Computed values

At the PET-OMat-S (machine-learned potential) level, FeB in Cmcm shows a volume of the conventional unit cell (Z = 4) of 63.74 Å³.
According to r2SCAN, Ga9Co3Tm2 in Cmcm, #63 has a volume of the conventional unit cell of 845.6 Å³ and a number of atoms in the cell of 56.
According to PBE, MnCr2P in I-42m, #121 has a volume of the conventional unit cell of 362.6 Å³ and a number of atoms in the cell of 32.
According to r2SCAN, Ta2Ti4Ge5 in Ibam, #72 has a volume of the conventional unit cell (44 atoms) of 715.0 Å³ and a volume per atom of 16.25 Å³.
According to r2SCAN, In4N2S2Se in C2/m, #12 has a volume of the conventional unit cell of 362.3 Å³ and a number of atoms in the cell of 18.
At the PBE level, gallium(III) phosphate in F-43m, #216 shows a volume of the conventional unit cell (Z = 4) of 461.0 Å³.
According to PBE, Ni3Mn8Hf9 in I4/m, #87 has a volume of the conventional unit cell (40 atoms) of 616.8 Å³.
At the LDA level, La2P in I4/mmm, #139 shows a volume of the conventional unit cell of 314.6 Å³ and a number of formula units Z of 4.
According to PET-MAD-S 1.6 (machine-learned potential), RhNa2CsCl6 in R-3, #148 has a volume of the conventional unit cell (hexagonal axes, 30 atoms) of 921.6 Å³.
At the PBEsol level, BiHgCsF6 in P312, #149 shows a volume of the conventional unit cell of 207.1 Å³, a number of formula units Z of 1 and a volume per atom of 23.01 Å³.
At the HSE06 level, PbGe5SiC in Pmm2, #25 shows a volume of the conventional unit cell of 167.8 Å³ and a number of formula units Z of 1.
According to MACE-MPA-0 (machine-learned potential), Al6Ga2Ir in P-62m, #189 has a volume of the conventional unit cell of 149.2 Å³, a number of formula units Z of 1 and a volume per atom of 16.58 Å³.
At the HSE06+D3(BJ) level, TaHf3S2Te5Se in Pm, #6 shows a volume of the conventional unit cell of 299.9 Å³ and a number of formula units Z of 1.
At the r2SCAN level, anti-CdI2-type dititanium monoxide shows a volume of the conventional unit cell (Z = 1) of 36.50 Å³.
At the r2SCAN level, CrW2ZrC4 in R3m, #160 shows a volume of the conventional unit cell (hexagonal axes) of 256.4 Å³ and a number of formula units Z of 3.
At the r2SCAN level, Ga2Pt8Ta in C2/m, #12 shows a volume of the conventional unit cell (Z = 2) of 337.0 Å³.